DFT results

We ran r²SCAN on ScZr4N (C2/c) and found that its 300 K resistivity of 8-nm-wide square nanowires from r2SCAN, corrected for spin-orbit interaction where applicable is 181.0 uOhm cm, its Drude relaxation time at 300 K (r2SCAN, with any spin-orbit correction) is 7.9 fs, its ρ_ph(77 K) from Ziman's resistivity formula is 22.23 uOhm cm, its unscreened plasma frequency (r2SCAN, spin-orbit corrected where applicable) is 2.02 eV, its phonon-limited TCR at 300 K (r2SCAN, including any SOC correction) is 0.371 % per K and its maximum-to-minimum directional resistivity ratio from r2SCAN with any spin-orbit coupling correction is 1.86. When Zr4Al2C5 (P-3m1) (spin-orbit: if heavy) is calculated with r²SCAN, the 300 K resistivity of 8-nm-wide square nanowires from r2SCAN, corrected for spin-orbit interaction where applicable is 77.8 uOhm cm. When Mg3AlO2 (P63/mmc) (spin-orbit: if heavy) is calculated with r²SCAN, the 300 K resistivity of 8-nm-wide square nanowires from r2SCAN, corrected for spin-orbit interaction where applicable is 14.5 uOhm cm. We ran r²SCAN on Co4Be17Al3 (P-43m) (spin-orbit: if heavy) and found that its 300 K resistivity of 8-nm-wide square nanowires from r2SCAN, corrected for spin-orbit interaction where applicable is 48.7 uOhm cm.